{"formula": "C4H12Br4PtS2", "sg": "P21/c", "xc": "r²SCAN+rVV10", "VB1–VB2 splitting [eV]": 0.00}
{"formula": "SrPdIn4", "sg": "Cmcm", "xc": "r2SCAN meta-GGA", "temperature coefficient of resistivity at 300 K [% per K]": 0.34, "volume resistivity at 77 K [μΩ-cm]": 4.4, "lowest 8 nm nanowire resistivity among the three axes at 300 K [μΩ-cm]": 29, "current-weighted carrier mean free path ℓ (300 K) [nm]": 8.9, "transport relaxation time τtr (Drude model, 300 K) [fs]": 9.7, "electronic thermal conductivity from the Wiedemann–Franz law at 300 K [W/(m·K)]": 36}
{"formula": "boron nitride", "sg": "F-43m", "case": "carbon-on-boron substitution neighboring a silicon-on-boron substitution (C_B–Si_B)", "xc": "PBE0", "pair binding energy (positive if bound) for (C_B-Si_B)^{2+} formed from C_B^{1+} + Si_B^{1+} [eV]": -0.82, "pair binding energy (positive if bound) for (C_B-Si_B)^{0} formed from C_B^{1-} + Si_B^{1+} [eV]": 1.95}
{"formula": "YTiSi", "sg": "P4/nmm", "xc": "r2SCAN meta-GGA", "shear modulus of elasticity [GPa]": 60.5, "Young modulus [GPa]": 149, "Poisson's ratio σ": 0.23, "crystal density [g/cm^3]": 4.41, "B [GPa]": 93.2, "Ranganathan–Ostoja-Starzewski anisotropy index": 0.65}
{"formula": "Y6As3TeS2", "sg": "C2/m", "case": "neutral S vacancy, 36-atom cell, from the pure elements", "xc": "DFT-LDA", "remark": "doubtful: it includes the strain energy of another functional's geometry", "defect formation energy [eV]": 4.91}
{"formula": "tetragonal indium(II) telluride", "xc": "r²SCAN+rVV10", "centre of gravity of the occupied Te 5p states with respect to the Fermi energy [eV]": -3.05}
{"formula": "cubic ZnS(100) on top of tetragonal ZnSiAs2(100), lattice match 3", "xc": "r²SCAN+rVV10", "W_sep [J m⁻²]": 2.50, "minimum distance across the interface [angstrom]": 2.34}
{"formula": "CaHfGeO5", "sg": "C2/c", "xc": "r2SCAN meta-GGA", "E_form [eV atom⁻¹]": -3.01}